Computed values

[DFT (PBEsol)] BiScInN3 (I4mm): cell volume V = 164.3 Å³, number of atoms in the cell = 12
[HSE06 hybrid DFT] calcite-type AlBO3: cell volume V (hexagonal axes, 30 atoms) = 236.7 Å³
[r2SCAN meta-GGA] Pr22ThOs7Tl4 (P6_3mc): cell volume V (Z = 2) = 2003 Å³
[MACE-MPA-0 (machine-learned potential)] Co3NiCu10 (C2): cell volume V (Z = 2) = 326.4 Å³
[r2SCAN meta-GGA] RbOCN (R3m): cell volume V (hexagonal axes) = 276.0 Å³, number of atoms in the cell = 12
[r2SCAN meta-GGA] Ti4CuGaN2 (P-6m2): cell volume V (Z = 1) = 101.1 Å³
[PBE+D3(BJ)] ZnSn5O6 (P4mm): cell volume V (12 atoms) = 207.6 Å³, volume per atom = 17.30 Å³
[DFT (PBEsol)] Zr2InGe (P4/mmm): cell volume V = 79.02 Å³, number of atoms in the cell = 4, volume per atom = 19.75 Å³
[r2SCAN meta-GGA] V6Cr5Zn (Immm): cell volume V = 296.6 Å³, number of atoms in the cell = 24, volume per atom = 12.36 Å³
[r2SCAN meta-GGA] TaRh2Al (Fm-3m): cell volume V = 238.0 Å³, number of formula units Z = 4
[DFT (PBEsol)] RbNaPtI6 (F-43m): cell volume V = 1343 Å³, number of formula units Z = 4
[r2SCAN+rVV10] OsAs4 (P2_1/c): cell volume V (10 atoms) = 187.2 Å³
[r2SCAN meta-GGA] SrHo2Te3 (P-3m1): cell volume V = 186.4 Å³, number of formula units Z = 1, volume per atom = 31.06 Å³
[r2SCAN meta-GGA] AgSO4 (I-4): cell volume V (12 atoms) = 160.9 Å³
[DFT (PBEsol)] CaSrSn2Se6 (Fm-3m): cell volume V = 1144 Å³, number of formula units Z = 4, volume per atom = 28.61 Å³
[r2SCAN meta-GGA] CaLa2Ga6 (P6/mmm): cell volume V = 212.7 Å³, number of formula units Z = 1, volume per atom = 23.63 Å³
[r2SCAN meta-GGA] SnTiSiGeO7 (P1): cell volume V = 134.0 Å³, number of atoms in the cell = 11, volume per atom = 12.18 Å³
[MACE-MPA-0 (machine-learned potential)] Ti4AgAu5 (Cmmm): cell volume V (20 atoms) = 345.6 Å³, volume per atom = 17.28 Å³
[r2SCAN meta-GGA] Li2BeSi (R3m): cell volume V (hexagonal axes) = 166.3 Å³, number of atoms in the cell = 12
[Tersoff (force field)] Ge3Si5 (R3m): cell volume V (hexagonal axes) = 502.9 Å³, number of formula units Z = 3
[r2SCAN meta-GGA] LuGaAl2Se6 (R3m): cell volume V (hexagonal axes) = 753.6 Å³, number of formula units Z = 3, volume per atom = 25.12 Å³
[r2SCAN meta-GGA] Ta5Nb4Mo3B4C8 (Amm2): cell volume V (48 atoms) = 528.5 Å³, volume per atom = 11.01 Å³
[r2SCAN meta-GGA] HfZrCo2 (Cmcm): cell volume V = 259.5 Å³, number of formula units Z = 4, volume per atom = 16.22 Å³
[r2SCAN meta-GGA] Li6CdPb (R-3m): cell volume V (hexagonal axes, 24 atoms) = 442.6 Å³
[r2SCAN meta-GGA] NiCrO4 (Cmcm): cell volume V (24 atoms) = 271.9 Å³, volume per atom = 11.33 Å³
[r2SCAN+rVV10] HfGeTe4 (Cmc2_1): cell volume V = 711.8 Å³, number of formula units Z = 4
[r2SCAN meta-GGA] Mn2FeWO6 (R3): cell volume V (hexagonal axes) = 330.3 Å³, number of atoms in the cell = 30
[SevenNet-0 (machine-learned potential)] CoNi2Si6 (P-3m1): cell volume V (9 atoms) = 118.8 Å³
[PET-OMat-S+D3(BJ) (machine-learned potential)] InGaTe2 (P-6m2): cell volume V = 258.5 Å³, number of atoms in the cell = 8
[r2SCAN meta-GGA] Fe6Zn2B (Fm-3m): cell volume V = 418.3 Å³, number of atoms in the cell = 36
[r2SCAN meta-GGA] Pb2SnS3 (Immm): cell volume V (12 atoms) = 311.8 Å³, volume per atom = 25.98 Å³
[DFT (PBE)] Ta2N2PCl (Pc): cell volume V = 174.4 Å³, number of formula units Z = 2